Computed values

According to r²SCAN, W2TiScC3 [Cm, No. 8] has a C44 of 149 GPa, a C55 of 123 GPa, a C66 of 174 GPa, a C15 of 61.6 GPa, a C25 of 11.6 GPa and a C35 of 76.1 GPa. According to r²SCAN, Fe6Ge2B [P-62m] has a C11 of 286 GPa, a C12 of 132 GPa, a C13 of 136 GPa, a C33 of 256 GPa and a C44 of 110 GPa. According to r²SCAN, Fe2Nd5B6 [R-3m, No. 166] has a C11 of 233 GPa, a C12 of 35.6 GPa, a C13 of 35.0 GPa, a C33 of 86.1 GPa, a C44 of 43.1 GPa and a C14 of 0.6 GPa. According to r²SCAN, RbC2O2 [C2/m, No. 12] has a C46 of -4.4 GPa. According to r²SCAN, Ga3CuCa4 [Pmm2, No. 25] has a C44 of 27.3 GPa, a C55 of 25.8 GPa and a C66 of 34.6 GPa. According to r2SCAN+rVV10, C10H10F2O4S2 [P-1, No. 2] has a C45 of -1.0 GPa, a C46 of -0.9 GPa and a C56 of -0.2 GPa. At the r²SCAN level, CuPtBa6 [R-3, No. 148] shows a C11 of 22.4 GPa, a C12 of 6.9 GPa, a C13 of 7.0 GPa, a C33 of 27.4 GPa, a C44 of 6.5 GPa and a C14 of -1.5 GPa. At the r2SCAN+rVV10 level, C16H6CuN8 [P-1, No. 2] shows a C11 of 19.5 GPa, a C12 of 10.2 GPa, a C13 of 9.6 GPa, a C22 of 28.1 GPa, a C23 of 7.8 GPa and a C33 of 17.1 GPa. At the r²SCAN level, Rb3Nb(O2)4 (rubidium tetraperoxoniobate) [I-42m, No. 121] shows a C11 of 77.1 GPa, a C12 of 25.3 GPa, a C13 of 15.9 GPa, a C33 of 49.3 GPa, a C44 of 10.9 GPa and a C66 of 13.3 GPa. According to r2SCAN+rVV10, ZrBa4As4 [P42/nmc, No. 137] has a C11 of 59.5 GPa, a C12 of 34.5 GPa, a C13 of 29.7 GPa, a C33 of 53.6 GPa, a C44 of 15.6 GPa and a C66 of 29.6 GPa. According to r²SCAN, Mn2Bi3 [R-3c] has a C11 of 64.7 GPa, a C12 of 34.5 GPa, a C13 of 43.4 GPa, a C33 of 70.5 GPa and a C44 of 17.8 GPa. According to r²SCAN, ZrMoAl [Imma] has a C11 of 264 GPa, a C12 of 94.0 GPa, a C13 of 115 GPa, a C22 of 233 GPa, a C23 of 123 GPa and a C33 of 229 GPa.